## Li2RbSbBr6 (R-3), +0.8% biaxial strain in the (0001) plane
HSE06 results
out-of-plane strain normal to (0001): -0.529 %

## Al4In2As3P3 (P3m1), +1.5% biaxial strain in the (0001) plane
HSE06 results
out-of-plane strain normal to (0001): -0.704 %

## TiMgN2 (R-3m), +3% biaxial strain in the (0001) plane
HSE06 results
out-of-plane strain normal to (0001): -0.987 %

## SnSi7 (R3), +4.5% biaxial strain in the (0001) plane
r2SCAN results
out-of-plane strain normal to (0001): -2.742 %

## AlGa2BSb4 (P3m1), +1% biaxial strain in the (0001) plane
r2SCAN results
out-of-plane strain normal to (0001): -0.326 %

## delafossite CuScO2 (R-3m), +4.5% biaxial strain in the (0001) plane
HSE06 results
out-of-plane strain normal to (0001): -2.249 %